Computed values

Ti5Ta5Si6 (Amm2) | r²SCAN | closest Ti–Ti contact distance 2.52 Å | nearest-neighbour Ta–Si distance 2.58 Å | nearest-neighbour Ti–Si distance 2.58 Å
GdYCu2O2Te2 (P4mm) | r²SCAN | nearest-neighbour Y–O distance 2.26 Å | nearest-neighbour Gd–O distance 2.29 Å | nearest-neighbour Cu–Te distance 2.65 Å
Y3NiGe3 (C2/m) | r²SCAN | nearest-neighbour Ni–Ge distance 2.40 Å | closest Ge–Ge contact distance 2.66 Å | nearest-neighbour Y–Ge distance 2.90 Å
TaNbAu2 (Pmma) | r²SCAN | nearest-neighbour Ta–Au distance 2.83 Å | nearest-neighbour Nb–Au distance 2.84 Å
Hf4C2SbP (P-6m2) | r²SCAN | nearest-neighbour Hf–C distance 2.30 Å | nearest-neighbour Hf–P distance 2.63 Å | nearest-neighbour Hf–Sb distance 2.99 Å
WPd3Pt4 (I4/mmm) | r²SCAN | nearest-neighbour Pd–Pt distance 2.71 Å | nearest-neighbour W–Pt distance 2.71 Å | closest Pd–Pd contact distance 2.79 Å
SrNiSi3 (I4mm) | r²SCAN | nearest-neighbour Ni–Si distance 2.33 Å | nearest-neighbour Sr–Si distance 3.10 Å
Pd2Se3 (C2/m) | r²SCAN | nearest-neighbour Pd–Se distance 2.37 Å
Sr2Mg2P3 (C2/m) | r²SCAN | closest P–P contact distance 2.29 Å | nearest-neighbour Mg–P distance 2.52 Å | nearest-neighbour Sr–P distance 3.07 Å
Ag5BiS4 (Immm) | r²SCAN | nearest-neighbour Ag–S distance 2.54 Å | nearest-neighbour Bi–S distance 2.82 Å
Sc5TiGa6 (C2/m) | r²SCAN | nearest-neighbour Ti–Ga distance 2.85 Å | nearest-neighbour Sc–Ga distance 2.88 Å
CaYIn2 (P4/mmm) | r²SCAN | nearest-neighbour Y–In distance 3.26 Å | nearest-neighbour Ca–In distance 3.31 Å
CuAg4Zn5 (P4/mmm) | r²SCAN | nearest-neighbour Cu–Zn distance 2.53 Å | nearest-neighbour Ag–Zn distance 2.74 Å
Ni10Ga3Al3 (Pm) | r²SCAN | nearest-neighbour Ni–Ga distance 2.38 Å | nearest-neighbour Ni–Al distance 2.44 Å | closest Ni–Ni contact distance 2.48 Å
Ba3Cu2Sc2O5S2 (I4/mmm) | r²SCAN | nearest-neighbour Sc–O distance 1.98 Å | nearest-neighbour Cu–S distance 2.43 Å | nearest-neighbour Ba–O distance 2.69 Å
LiTlCuF6 (P-31c) | r²SCAN | nearest-neighbour Cu–F distance 2.00 Å | nearest-neighbour Li–F distance 2.00 Å | nearest-neighbour Tl–F distance 2.19 Å